Computed values

According to r2SCAN+rVV10, a cubic Ca(100)/SnSe(010) (Cmcm) stack (remark: this method failed a lab check: work of separation) has a work of interfacial separation of 2.30 J m-2.
According to r2SCAN with HSE06 band edges, interstitial O in Sr2GeO4 (space group Pna21) (in the growth that favours it most) (remark: further charges may be stable) has a formation energy in the +1 charge state with the Fermi level at the valence band maximum of 1.07 eV, a formation energy in the 0 charge state with the Fermi level at the valence band maximum of 2.05 eV, a formation energy in the -1 charge state with the Fermi level at the valence band maximum of 4.50 eV and a formation energy in the -2 charge state with the Fermi level at the valence band maximum of 6.92 eV.
At the r2SCAN level, La2Pt3Al4Si (space group P-4m2) shows a spectral width of the hyperbolic regime of 0.00 eV and a mean imaginary part of the interband dielectric function from 800 to 2500 nm of 39.
According to PBEsol, CsCl-type MnRh has a formation enthalpy of -0.08 eV/atom.
At the r2SCAN level, RuRhGa2 (space group Fm-3m) shows a ħω_p (intraband, unscreened) of 6.23 eV, a lowest plasmon energy of 19.96 eV, a percentage of solar radiation absorbed by an opaque slab of 45 %, a visible light transmission (VLT) through a 10 nm film of 31 % and a mean imaginary part of the interband dielectric function from 800 to 2500 nm of 11.
At the PBEsol level, Al6BAs7 (space group R3m) (under biaxial strain of +2.25% in the (0001) plane, other dimensions fixed) shows a calculated E_gap of 0.21 eV.
According to HSE06 with spin–orbit coupling, ZrBr (space group R-3m) has a Seebeck coefficient S_a of the undoped material at room temperature of 58 μV K⁻¹, a Seebeck coefficient S_a of the undoped material at 600 K of 17 μV K⁻¹, a Seebeck coefficient S_a of the undoped material at 900 K of 1 μV K⁻¹ and a Seebeck coefficient S_c of the undoped material at room temperature of -262 μV K⁻¹.
At the r2SCAN+rVV10 with HSE06 band edges level, I-42d SiO2(101) on Fm-3m CaF2(111) shows a valence band offset E_v(SiO2) − E_v(CaF2) of 0.31 eV and a conduction band offset E_c(SiO2) − E_c(CaF2) of -1.35 eV.
At the r2SCAN level, Mg5Ni6Si (space group Immm) shows an imaginary part of the interband dielectric function at 0.5 eV of 54, an imaginary part of the interband dielectric function at 0.75 eV of 25, an imaginary part of the interband dielectric function at 1 eV of 20, an imaginary part of the interband dielectric function at 1.25 eV of 16, an imaginary part of the interband dielectric function at 1.5 eV of 14 and an imaginary part of the interband dielectric function at 2 eV of 12.
According to HSE06, CsPbInF6 (space group Imma) has a calculated smallest direct gap of 5.11 eV, a bandgap calculated with spin–orbit coupling (SOC) of 4.85 eV and a calculated SOC-corrected minimum direct gap of 4.89 eV.
According to r2SCAN, BaZrWO6 (space group P-31c) has a modulus of rigidity of 36.2 GPa, a tensile modulus of 96.0 GPa, a Poisson's coefficient ν of 0.33, a ρ_calc of 5.90 g/cm^3, a bulk modulus (K) of 79.0 GPa and a universal anisotropy of 1.8.
According to r2SCAN, YAg2BiSe4 (space group P2/m) has an incompressibility of 61 GPa.
At the r2SCAN+U level, VAs2O7 (space group P21) (at 600 K) shows a phonon thermal conductivity (κ_ph) of 1.7 W m-1 K-1, a κ_lat without phonon-isotope scattering of 1.7 W m-1 K-1, a lattice thermal conductivity at a crystallite size of 100 nm of 1.5 W m-1 K-1, a lattice component of thermal diffusivity of 0.61 mm²/s, a constant-volume heat capacity of 2.70 MJ/(m³ K) and a heat-capacity-weighted anharmonic phonon linewidth as a percentage of frequency of 5.2.
At the r2SCAN+rVV10 with HSE06 band edges level, a tetragonal PbBrF(001)/cubic MgO(100) stack shows a valence band offset E_v(PbBrF) − E_v(MgO) of -1.29 eV and a conduction band offset E_c(PbBrF) − E_c(MgO) of -4.72 eV.
According to r2SCAN+rVV10 with HSE06 band edges, a tetragonal MgGeP2(110)/tetragonal ZnSiAs2(110) stack, lattice match 2 (remark: this method missed its lab check) has a valence band offset E_v(MgGeP2) − E_v(ZnSiAs2) of -0.63 eV and a conduction band offset E_c(MgGeP2) − E_c(ZnSiAs2) of -0.24 eV.
At the r2SCAN level, ScNiAl2 (space group Cmcm) shows an electron-phonon resistivity at 300 K of 17.0 μΩ-cm.
At the r2SCAN level, Sc6MgCo2 (space group Immm) shows an average Bader charge of Sc of 1.04 e, an average Bader charge of Mg of -0.94 e and an average Bader charge of Co of -2.65 e.
At the r2SCAN level, MnFe3Si8 (space group P4/mmm) shows an incompressibility of 191 GPa.
At the r2SCAN level, Rb2NaNpF6 (space group P-1) shows a volume of 18.5 A^3/atom.
At the r2SCAN level, ScHfRu2 (space group P4/mmm) shows a volume of 16.6 A^3/atom.
According to r2SCAN, RbTmO2 (space group R-3m) (absolute temperature 600 K) has a lattice thermal conductivity along the a axis within a single 100 nm grain of 4.1 W m-1 K-1, a lattice contribution to the thermal conductivity along b within one grain of size 100 nm of 4.1 W m-1 K-1 and an intragrain lattice thermal conductivity along c for a grain size of 100 nm of 1.9 W m-1 K-1.
At the r2SCAN+rVV10 level, Cs2CeS3 (space group Cmcm) shows a formation enthalpy of -1.74 eV/atom.
At the r2SCAN+rVV10 level, R-3 Mo3Te4(10-11) on Pmc21 ScAlN2(010) [wurtzite (10-10)] (remark: this method failed a lab check: work of separation) shows a work of interfacial separation of 1.20 J m-2.
According to rev-vdW-DF2, ordered AlSb0.75P0.25 (space group P-43m) has a volume of 27.3 A^3/atom.